Simulation summary

When CaUF5 (P212121) is calculated with r2SCAN meta-GGA, the cell volume V is 402.4 Å³ and the number of atoms in the cell is 28.

When AgNiPuO6 (P-31c) is calculated with r²SCAN+U, the cell volume V (Z = 2) is 216.9 Å³.

We ran r²SCAN+rVV10 on TlSrCl3 (Cmcm) and found that its cell volume V is 604.8 Å³, its number of atoms in the cell is 20 and its volume per atom is 30.24 Å³.

We ran HSE06 hybrid DFT on Ga7RhTi8O28 (P1) and found that its cell volume V is 560.1 Å³, its number of atoms in the cell is 44 and its volume per atom is 12.73 Å³.

We ran r²SCAN+rVV10 on C14H16NiO2P2Se4 (P-1) and found that its cell volume V is 457.5 Å³ and its number of atoms in the cell is 39.

When Rb4Np3HfS8 (R-3m) is calculated with r²SCAN+rVV10, the cell volume V (hexagonal axes) is 1297 Å³ and the number of formula units Z is 3.

When Sc6TaVO2 (Fm-3m) is calculated with HSE12s, the cell volume V (40 atoms) is 701.7 Å³.

We ran r2SCAN meta-GGA on Ca2Ni4SnSb3 (P-4m2) and found that its cell volume V (10 atoms) is 195.6 Å³.

When ScPt2Sn (Fm-3m) is calculated with DFT (PBE), the cell volume V is 290.2 Å³, the number of formula units Z is 4 and the volume per atom is 18.14 Å³.

We ran r2SCAN meta-GGA on MoCSi (I4mm) and found that its cell volume V is 75.19 Å³ and its number of formula units Z is 2.

When AlB2-type TiB2 is calculated with r2SCAN meta-GGA, the cell volume V is 25.57 Å³ and the number of formula units Z is 1.

When C12H14N2O4S (Pc) is calculated with r²SCAN+rVV10, the cell volume V (Z = 2) is 619.7 Å³.

We ran r²SCAN+U on Cu5Cr2O10 (P-1) and found that its cell volume V is 202.8 Å³ and its number of formula units Z is 1.

When ScSn3Bi5 (P3m1) is calculated with r²SCAN+rVV10, the cell volume V is 605.0 Å³ and the number of atoms in the cell is 18.

When MnV2O5 (Cmcm) is calculated with r²SCAN+U+rVV10, the cell volume V (32 atoms) is 362.9 Å³.

We ran DFT (PBEsol) on ScPd4Au (Cmmm) and found that its cell volume V is 185.9 Å³ and its number of atoms in the cell is 12.